formula; symmetry; functional; result
Ga6PAs5; Cm; DFT-r2SCAN; "cell volume V 535.0 Å³; number of formula units Z 2; volume per atom 22.29 Å³"
CaCd₂As₂; I4/mmm, tetragonal; DFT-r2SCAN; "volume of the unit cell 240.3 Å³; number of formula units Z 2"
Ge₂Sn₃; R3m, rhombohedral; optPBE-vdW; "cell volume (hexagonal axes) 952.0 Å³; number of formula units Z 6; volume per atom 31.73 Å³"
CsMgAlF₆; Imma, orthorhombic; DFT-r2SCAN; "volume of the conventional unit cell 508.0 Å³; number of formula units Z 4; volume per atom 14.11 Å³"
BaRhGe₃; I4mm, tetragonal; MACE-MPA-0 (machine-learned potential); "unit cell volume 219.1 Å³; number of formula units Z 2"
Ir₃Rh₃Co₁₀; C2, monoclinic; PET-OMat-S (machine-learned potential); "cell volume V 388.7 Å³; number of atoms in the cell 32"
Y₄GaN₅; P2₁/c, monoclinic; DFT-r2SCAN; "volume of the conventional unit cell 573.6 Å³; number of formula units Z 4"
chalcopyrite CuGaSe2; I-42d; PET-OMAD-S (machine-learned potential); "conventional cell volume 343.7 Å³; number of formula units Z 4; volume per atom 21.48 Å³"